DFT results

P63/mmc Ru(10-11) on P63mc AlN(11-20) was studied in r2SCAN+rVV10 with HSE06 band edges (remark: this method failed a lab check: a barrier's change between two metals on one substrate), where its Φ$_{Bn}$ equals 2.96 eV and its Φ$_{Bp}$ equals 2.68 eV.

Within r2SCAN+rVV10 with HSE06 band edges, P-62m TaN(10-10) on Fd-3m ZnGa2O4(111) (remark: this method failed a lab check: a barrier's change between two metals on one substrate) is found to have a Φ$_{Bn}$ of 0.316 eV and a Φ$_{Bp}$ of 4.10 eV.